DFT results

non-crystalline 41.4HfO2·18.3Al2O3·30.8SiO2·9.5ZrO2
functional: r²SCAN+rVV10
remark: a learned potential made the glass
harmonic cV at 500 K: 0.520 J/(g K)
harmonic cV at 600 K: 0.545 J/(g K)

non-crystalline Si0.78B0.13Ca0.09O1.581N0.176
functional: r²SCAN+rVV10
remark: a learned potential made the glass
harmonic cV at 100 K: 0.262 J/(g K)
harmonic cV at 150 K: 0.413 J/(g K)
harmonic cV at 200 K: 0.541 J/(g K)
harmonic cV at 250 K: 0.650 J/(g K)
harmonic cV at room temperature: 0.742 J/(g K)
harmonic cV at 400 K: 0.882 J/(g K)